Simulation summary

Ti4HfSiN2 (P-6m2) by r2SCAN meta-GGA => volume of the unit cell 108.0 Å³, number of formula units Z 1, volume per atom 13.50 Å³
ZrWSi (zirconium tungsten silicide) (Pnma) by r2SCAN meta-GGA => volume of the conventional unit cell (Z = 4) 201.8 Å³
Sc7V2Te2 (scandium vanadium telluride) (Imm2) by PET-OMat-S (machine-learned potential) => unit-cell volume (Z = 2) 503.4 Å³, volume per atom 22.88 Å³
In3S4 (indium sulfide) (Fd-3m) by r2SCAN meta-GGA => volume of the unit cell 1350 Å³, number of formula units Z 8
Ta6NbC7 (tantalum niobium carbide) (Immm) by r2SCAN meta-GGA => volume of the unit cell 311.5 Å³, number of atoms in the cell 28
gamma-Ni by r2SCAN meta-GGA => unit cell volume 42.16 Å³, number of atoms in the cell 4, volume per atom 10.54 Å³
ScSbGe2Te2 (P4mm) by PET-MAD-S 1.6 (machine-learned potential) => cell volume (Z = 1) 144.4 Å³
SrBaTi2O6 (Amm2) by MACE-MPA-0 (machine-learned potential) => volume of the conventional unit cell 257.7 Å³, number of atoms in the cell 20, volume per atom 12.88 Å³
ZnPb4S2Te3 (R3m) by PET-OMat-S (machine-learned potential) => cell volume V (hexagonal axes) 1151 Å³, number of atoms in the cell 30
Ca6MgCd3Ga2 (I4mm) by DFT (PBEsol) => unit-cell volume 625.8 Å³, number of formula units Z 2
intermetallic RuPt (P-6m2) by rev-vdW-DF2 => cell volume V 29.35 Å³, number of atoms in the cell 2, volume per atom 14.67 Å³
Sm2Gd2Cu2TiO10 (P21) by r²SCAN+U => volume of the conventional unit cell (Z = 2) 420.2 Å³
Ruddlesden–Popper Sr3V2O7 by PBE+U => cell volume 314.6 Å³, number of atoms in the cell 24
HfZrO4 (Pc) by MACE-MPA-0 (machine-learned potential) => volume of the conventional unit cell 138.5 Å³, number of atoms in the cell 12
TiSiC2 (P-6m2) by rev-vdW-DF2 => unit cell volume 45.74 Å³, number of formula units Z 1
BaSnN3 (barium tin nitride) (Pm-3m) by DFT (PBE) => volume of the unit cell (5 atoms) 79.19 Å³
demicheleite-(Cl) (BiSCl) (Pnma) by SevenNet-0+D3(BJ) (machine-learned potential) => cell volume 302.5 Å³, number of formula units Z 4, volume per atom 25.21 Å³
Na2CdSiO4 (I-42m) by r2SCAN meta-GGA => conventional cell volume (Z = 2) 215.5 Å³
Hg2GeSe4 (I-4) by r2SCAN meta-GGA => unit-cell volume (14 atoms) 380.7 Å³, volume per atom 27.19 Å³
Tl2PtSiSe4 (I4/mcm) by r²SCAN+rVV10 => cell volume (32 atoms) 822.4 Å³
Sc3Ag3VSe8 (scandium silver vanadium selenide) (R-3m) by HSE06 hybrid DFT (remark: doubtful) => cell volume (hexagonal axes, Z = 3) 1025 Å³
Rb2AuBr4 (rubidium gold bromide) (P2/m) by r²SCAN+rVV10 => cell volume (Z = 2) 493.2 Å³, volume per atom 35.23 Å³
Ge2Si3 (R3m) by GFN1-xTB (tight binding) => cell volume V (hexagonal axes) 687.4 Å³, number of atoms in the cell 30
KMnTiCl6 (potassium manganese titanium chloride) (C2/c) by r²SCAN+U+rVV10 => volume of the unit cell (36 atoms) 967.7 Å³
Pt2GeSi (Pmc21) by DFT (PBEsol) => unit cell volume 124.7 Å³, number of formula units Z 2, volume per atom 15.59 Å³
BaPtTe (I41md) by r²SCAN+SOC => unit cell volume 349.3 Å³, number of atoms in the cell 12, volume per atom 29.11 Å³
AcScWO6 (actinium scandium tungsten oxide) (P-31c) by r2SCAN meta-GGA => volume of the conventional unit cell 261.4 Å³, number of formula units Z 2
LiNbO3-type LiTaO3 by DFT (PBEsol) => unit cell volume (hexagonal axes, 30 atoms) 315.4 Å³
Zn2SiO4 phase II by r2SCAN meta-GGA => volume of the conventional unit cell (28 atoms) 317.5 Å³
InGa3P2As2 (R3m) by mBEEF => volume of the conventional unit cell (hexagonal axes) 552.2 Å³, number of formula units Z 3
AlSiS (R-3m) by r²SCAN+D3(BJ) => unit cell volume (hexagonal axes, 18 atoms) 382.3 Å³
Ni7Ge3Si (P-6m2) by r2SCAN meta-GGA => cell volume 130.3 Å³, number of formula units Z 1